Simulation summary

Within r2SCAN+rVV10, Ga22Ge15Se63 glass (remark: a learned potential made the glass) is found to have a specific heat capacity in the harmonic approximation at 100 K of 0.219 J/g·K, a specific heat capacity in the harmonic approximation at 150 K of 0.267 J/g·K, a specific heat capacity in the harmonic approximation at 200 K of 0.290 J/g·K, a specific heat capacity in the harmonic approximation at 250 K of 0.302 J/g·K, a specific heat capacity in the harmonic approximation at 300 K of 0.310 J/g·K and a specific heat capacity in the harmonic approximation at 400 K of 0.318 J/g·K.
Ge3Ti5 (P63/mcm) was studied in DFT (r2SCAN), where its electron-phonon coupling strength equals 0.26, its relative contribution of the three lowest phonon branches to λ equals 9 %, its superconducting transition temperature equals 0.00 K, its anisotropic superconducting transition temperature equals 0.00 K, its phonon-enhanced Sommerfeld coefficient equals 12 mJ/(K² mol of formula units) and its total density of states at EF (spin up + spin down) equals 0.49 per eV per atom.